| Compound | Symmetry | System | lab value | Functional | Remark | Result |
|---|---|---|---|---|---|---|
| Hf5Rh2In4 | Pbam | - | - | r2SCAN | - | ρ_calc 11.72 g/cm^3; energy relative to the most stable decomposition products -28 meV per atom; energy of cohesion 5.31 eV atom⁻¹; electronic DOS g(EF) 0.24 per eV per atom |
| KB2PO6 | P21 | - | - | HSE06 | - | calculated smallest direct gap 7.82 eV |
| TiMoN | R3m | - | - | PBEsol | - | elastic stiffness constant C13 173.9 GPa; elastic stiffness constant C33 436.7 GPa; elastic stiffness constant C44 17.69 GPa; unscreened plasma energy averaged over polarisation directions 4.269 eV; intraband plasma energy for polarisation parallel to the basal plane 4.334 eV; intraband plasma energy for polarisation parallel to the c axis 4.135 eV |
| AgAuBr2Cl2 | P21/c | - | - | rev-vdW-DF2 | - | enthalpy of formation -0.31 eV atom⁻¹ |
| TaVN2 | P-6m2 | - | - | r2SCAN | without LO-TO splitting | highest phonon wavenumber at q = 0 (without LO–TO splitting) 689 cm^-1 |
| Li2SiO3 | Cmc21 | - | - | r2SCAN | - | high-frequency relative permittivity 2.56; lowest optical phonon frequency at Γ 210 cm^-1; highest phonon frequency at Γ with the non-analytical term correction 1147 cm^-1 |
| ordered Mg0.5Zn0.5O | P4/mmm | (110)-plane biaxial strain: +0.8% | - | PET-MAD-S 1.6 (machine-learned potential) | - | ΔE vs. the undeformed cell 1.070 meV per atom; mean in-plane stress (negative in compression) 2.195 GPa |
| CaBiBr2 | P-3m1 | - | - | rev-vdW-DF2 | - | volume per atom 34.2 Å^3/atom |
| CaNi2B2 | I4/mmm | - | - | r2SCAN | - | current spin polarization P (majority minus minority) 27 % |
| IrSeBr | P21/m | - | - | r2SCAN+D4 | - | volume per atom 22.9 Å^3/atom |
| SnSiO4 | Cmmm | +0.5% biaxial strain in the (001) plane | - | PBEsol | - | total (electronic + ionic) dielectric constant 12.9 |
| cubic CdF2 | - | at a pressure of 10 GPa | - | LDA | - | mh* (harmonic average over directions) 2.911 m₀ |
| Zn3F7 | Cmmm | wavelength: 633, thickness: 10 | - | PBEsol, for the best-conducting or the mean polarisation | - | lowest plasmon resonance energy (max-conductivity or avg. polarization) 2.49 eV |
| InVO4 | I-4 | - | - | r2SCAN | - | enthalpy of formation -2.11 eV atom⁻¹ |
| CaLaTc4Si4 | P4/mmm | - | - | r2SCAN | the magnetic order is undecided | magnetic moment per atom 0.00 Bohr magnetons per atom |
| SnSb2Te4 | R-3m | - | formation enthalpy -143.6 kJ/mol (298 K, EMF measurements) | PET-OMat-S (machine-learned potential) | doubtful: it includes the strain energy of another functional's geometry | enthalpy of formation -0.18 eV atom⁻¹ |